Q: What does DFT (r2SCAN) give for Hf2CuAs (space group P21/m)?
A: The G-modulus is 88.1 GPa, the Young's modulus is 222 GPa, the Poisson's ratio is 0.26, the density is 11.8 g/cm³, the incompressibility K is 153 GPa and the A^U is 0.40.